{"formula": "NiCo2", "sg": "C2/m", "xc": "SevenNet-0 (machine-learned potential)", "unit-cell volume [Å³]": 130.2, "number of formula units Z": 4}
{"formula": "BaCd2O3", "sg": "Immm", "xc": "DFT (PBEsol)", "unit cell volume [Å³]": 188.6, "number of formula units Z": 2}
{"formula": "Ir7Ga", "sg": "Fm-3m", "xc": "r2SCAN+SOC", "unit cell volume (32 atoms) [Å³]": 454.0}
{"formula": "CrTlSe2", "sg": "R3m", "xc": "r2SCAN meta-GGA", "unit cell volume (hexagonal axes) [Å³]": 283.2, "number of atoms in the cell": 12, "volume per atom [Å³]": 23.60}
{"formula": "Li2Be2AsP", "sg": "P4/nmm", "xc": "r2SCAN meta-GGA", "unit-cell volume [Å³]": 164.6, "number of formula units Z": 2}
{"formula": "ZnCa26O27", "sg": "Fm-3m", "xc": "r2SCAN0", "cell volume [Å³]": 2912, "number of atoms in the cell": 216}
{"formula": "RuScK2O6", "sg": "Fm-3m", "xc": "SG4", "cell volume [Å³]": 500.9, "number of formula units Z": 4}
{"formula": "Li2SnGeSeS3", "sg": "Cm", "xc": "HSE06 hybrid DFT", "conventional cell volume [Å³]": 361.3, "number of formula units Z": 2}
{"formula": "SnPbSSe", "sg": "Pmm2", "xc": "DFT-LDA", "conventional cell volume [Å³]": 102.5, "number of atoms in the cell": 4}
{"formula": "Sc5CdN5", "sg": "P4/mmm", "xc": "r2SCAN meta-GGA", "cell volume [Å³]": 138.2, "number of atoms in the cell": 11, "volume per atom [Å³]": 12.56}
{"formula": "HfAlBO5", "sg": "P21/c", "xc": "r2SCAN meta-GGA", "unit cell volume (32 atoms) [Å³]": 322.2, "volume per atom [Å³]": 10.07}
{"formula": "IrAsO4", "sg": "C2/c", "xc": "MACE-MPA-0 (machine-learned potential)", "unit cell volume [Å³]": 296.4, "number of formula units Z": 4, "volume per atom [Å³]": 12.35}
{"formula": "Lu2S", "sg": "P4/nmm", "xc": "SG4", "unit-cell volume [Å³]": 135.6, "number of atoms in the cell": 6}
{"formula": "zinc-blende InP", "sg": "F-43m", "xc": "PBE+D3", "volume of the conventional unit cell (Z = 4) [Å³]": 207.2}
{"formula": "stannic oxide", "sg": "R32", "xc": "DFT (PBE)", "cell volume (hexagonal axes, Z = 9) [Å³]": 725.3}
{"formula": "Rh2CaGe2", "sg": "I4/mmm", "xc": "MACE-MPA-0 (machine-learned potential)", "unit cell volume [Å³]": 184.0, "number of atoms in the cell": 10}
{"formula": "TaScC2", "sg": "Pmmn", "xc": "SevenNet-0 (machine-learned potential)", "volume of the unit cell [Å³]": 95.94, "number of formula units Z": 2}
{"formula": "gamma-TiAl", "sg": "P4/mmm", "xc": "EAM (force field)", "volume of the conventional unit cell [Å³]": 33.46, "number of atoms in the cell": 2}
{"formula": "AgFe2F8", "sg": "Pmna", "xc": "r2SCAN+U", "cell volume [Å³]": 282.0, "number of formula units Z": 2}
{"formula": "Sr3AsI3", "sg": "P21/m", "xc": "r2SCAN+rVV10", "volume of the conventional unit cell [Å³]": 552.0, "number of formula units Z": 2}
{"formula": "K2AuInCl6", "sg": "Fm-3m", "xc": "DFT (PBEsol)", "unit cell volume [Å³]": 1088, "number of atoms in the cell": 40}
{"formula": "Zn3Co2", "sg": "P4132", "xc": "r2SCAN meta-GGA", "conventional cell volume (20 atoms) [Å³]": 248.4, "volume per atom [Å³]": 12.42}
{"formula": "EuGe2-type calcium disilicide", "xc": "vdW-DF", "volume of the unit cell [Å³]": 67.47, "number of atoms in the cell": 3}
{"formula": "AgPd3", "sg": "Cmmm", "xc": "CHGNet 0.3.0 (machine-learned potential)", "cell volume V (Z = 2) [Å³]": 127.7}